First-principles data

| Formula | Space group | System | Method | Remark | Result |
|---|---|---|---|---|---|
| Ga3AsTe3 | Cm | - | r2SCAN+rVV10 | - | optical reflectivity R at 450 nm 39 %; optical reflectivity R at 550 nm 38 %; optical reflectivity R at 633 nm 36 %; optical reflectivity R at 650 nm 35 % |
| Ca3AsN | Pnma | C on N's site | r2SCAN with HSE06 band edges | - | no. of unpaired e⁻ (charge +1) 2; no. of unpaired e⁻ (charge 0) 1; no. of unpaired e⁻ (charge -1) 0.00 |
| tetragonal CoFe₅Rh₂ | I4/mmm, no. 139 | - | r2SCAN | - | atomic volume 12.5 Å3/atom |
| triclinic As₂La₄O₄S₅ | P1, no. 1 | - | r2SCAN | signs depend on the cell's orientation | SHG tensor component d32 -1.99 pm/V; SHG tensor component d33 1.36 pm/V; SHG tensor component d14 0.90 pm/V; SHG tensor component d16 0.56 pm/V |